Calculated properties

formula, symmetry, method, volume of the unit cell [Å³], number of formula units Z, volume per atom [Å³]
Ag2GeO3, "P2_12_12_1, No. 19", SevenNet-0 (machine-learned potential), 360.4, 4, 15.02